Computed values

We ran HSE06 hybrid DFT on Cd2ZnSSe2 (Cmc21) (+2.4% uniaxial strain along [100]) and found that its volume per atom is 25.9 Å³/atom.
When a (101)-oriented surface of orthorhombic CuRhSiS$_{4}$ (Imma) (outermost layer a half layer of Si, subsurface Cu) is calculated with r2SCAN meta-GGA, the outward shift δz of outer Si atoms with respect to mid-slab is 0.03 Å.
When hexagonal molybdenum disulfide (P6$_{3}$/mmc) is calculated with HSE06+D3, the calculated E$_{g}$^dir is 2.31 eV, the calculated band gap including spin-orbit coupling is 1.29 eV, the calculated density is 5.29 g/cm³ and the ΔE vs. competing phases is 8 meV/atom. Experiment gives it a density of 4900 kg/m³ (hexagonal, natural molybdenite).
We ran r2SCAN meta-GGA on monoclinic Sc$_{2}$Ni$_{2}$Ga (C2/c) and found that its ρλ product along the least favorable axis is 25.3 ×10⁻¹⁶ Ω m².
When tetragonal Mn$_{2}$NiIn$_{3}$ (P4/mmm) (+1% equibiaxial strain in (110)) is calculated with SevenNet-0 (machine-learned potential), the ΔE vs. the undeformed cell is 1.071 meV/atom and the average in-plane stress (tensile positive) is 0.973 GPa.
We ran r2SCAN+rVV10 on glassy Si$_{0.72}$Ba$_{0.19}$Mg$_{0.09}$O$_{0.545}$N$_{0.784}$ (remark: a learned potential made the glass; this method failed its lab check; its conductivities tend to be low) and found that its Allen-Feldman thermal conductivity at 600 K is 0.953 W/(m K).
We ran r2SCAN meta-GGA on orthorhombic BaPdGe$_{3}$ (Cmcm) and found that its electron occupation of the 4p subshell per germanium atom is 2.9 and its occupied Ge 4p band center relative to the Fermi level is -3.18 eV.
When cubic Pt$_{6}$Zn$_{2}$B (Fm$\bar{3}$m) is calculated with r2SCAN meta-GGA, the interband contribution to ε$_{2}$ at 3 eV is 11 and the interband contribution to ε$_{2}$ at 5 eV is 7.2.
When orthorhombic Hf$_{2}$ZrTa$_{3}$Cr$_{6}$ (Cmmm) is calculated with PET-OMat-S (machine-learned potential), the lowest zone-center optical phonon frequency (negative if imaginary) is 85.04 cm^-1.
When A15 V$_{3}$Pd is calculated with MVS, the DOS within ~0.4 eV of E$_{F}$ is 1.258 states/eV per atom.
When rhombohedral tin disulfide (R$\bar{3}$m) is calculated with rev-vdW-DF2, the elastic modulus C$_{33}$ is 28.05 GPa, the elastic modulus C$_{44}$ is 9.82 GPa and the Poisson's ratio from the Hill-averaged bulk and shear moduli is 0.238.
We ran r2SCAN meta-GGA on MnFeSb (F-43m) and found that its real part of the relative permittivity at 633 nm is 5.3 and its dielectric loss factor ε″ at 633 nm wavelength is 13.
When monoclinic Zr$_{6}$C$_{3}$O$_{2}$ (C2/m) is calculated with DFT (PBEsol), the bulk elastic modulus is 198 GPa.
We ran r2SCAN meta-GGA on tetragonal BaPt$_{2}$Sb$_{2}$ (P4/nmm) and found that its N(E$_{F}$) including spin-orbit coupling is 0.55 per eV per atom.
We ran r2SCAN meta-GGA on orthorhombic SrCu$_{2}$GeSe$_{4}$ (Ama2) and found that its centre of the most intense infrared absorption band is 258 cm^-1, its intensity of the strongest infrared line is 154 km/mol, its total intensity of the IR-active modes is 1092 km/mol and its maximum polar LO phonon wavenumber is 284 cm^-1.
When rhombohedral Ba$_{2}$NF (R3m) is calculated with r2SCAN meta-GGA, the energy above the convex hull is 20 meV/atom, the crystal binding energy relative to isolated atoms is 4.38 eV atom⁻¹ and the calculated density is 5.62 g/cm³.
We ran r2SCAN meta-GGA on tetragonal ZnGa$_{4}$Al$_{15}$ (P4/mmm) and found that its real part of the relative permittivity at 633 nm is -62 and its dielectric loss factor ε″ at 633 nm wavelength is 32.
We ran r2SCAN meta-GGA on ZnSnAsP (I212121) (+3.6% uniaxial strain along [100]) and found that its electron band mass is 0.05 mₑ.
When the (100) surface of ZnVO3 (Pnma) (5.1 Å film) is calculated with HSE06 hybrid DFT, the surface electron affinity is 3.45 eV.
We ran r2SCAN meta-GGA on rhombohedral Sr$_{3}$La$_{4}$O$_{9}$ (R3) and found that its Raman shift of the strongest line is 327 cm^-1, its strongest Raman peak area as % of total spectral area is 14, its scattering efficiency of the strongest Raman-active phonon is 44 ×10⁻⁹ per cm per sr, its total Raman efficiency S$_{tot}$ is 320 ×10⁻⁹ per cm per sr and its average electronic permittivity ε$_{el}$ is 3.79.
When Be on B's site in La3BO3N2 (Pnma) (in the growth that favours it most) is calculated with r2SCAN with HSE06 band edges, the E$_{form}$ at the VBM (q = 0) is 1.92 eV and the E$_{form}$ at the VBM (q = -1) is 2.60 eV.
We ran r2SCAN with HSE06 band edges on a native O interstitial in cubic strontium yttrium oxide (Fd$\bar{3}$m) and found that its ZPL (e⁻ capture at q = -1) is 2.34 eV, its lattice relaxation energy for electron capture by the -1 charge state is 1.54 eV, its avg. phonon energy (e⁻ capture at q = -1) is 56 meV, its lower-bound Huang-Rhys factor for capture of an electron by the defect with charge -1 is 27.7, its classical barrier for nonradiative electron capture in the -1 charge state is 0.10 eV and its peak emission energy E$_{em}$ for electron capture at charge -1 (if radiative) is 0.79 eV.
When the (10-10) surface of IrSb (P63/mmc) is calculated with DFT (PBEsol), the work function Φ is 4.78 eV.
When K in Al at 850 K is calculated with r2SCAN meta-GGA, the free energy of solute segregation to grain boundaries is -1.717 eV, the strongest segregation energy is -2.531 eV and the lattice volume expansion per solute atom is 22.174 Å³.